First-principles data

According to r2SCAN, Al1 Ga2 La1 Pd1 (space group I-4m2, No. 119) has an abs. cross section per particle volume (small sphere in water, 400–700 nm) of 17 μm²/μm³ and an abs. cross section per particle volume (small sphere in water, 700–1350 nm) of 6.8 μm²/μm³.